Task: estimate the HSE06 + spin-orbit coupling result for CB electrons in Ba2PN3 (P-1).
Answer: absolute Seebeck coefficient S(T = 900 K) at doping level N = 1e+18 cm⁻³ -695 uV/K, absolute Seebeck coefficient S(T = 900 K) at doping level N = 1e+19 cm⁻³ -497 uV/K, absolute Seebeck coefficient S(T = 900 K) at doping level N = 1e+20 cm⁻³ -302 uV/K and absolute Seebeck coefficient S(T = 900 K) at doping level N = 1e+21 cm⁻³ -133 uV/K

Q: What does r2SCAN+rVV10 with HSE06 band edges give for a K interstitial in beta-potassium bismuth disulfide?
A: The E(0/+) - E_VBM is 2.13 eV and the E_CBM - E(0/+) is 0.00 eV.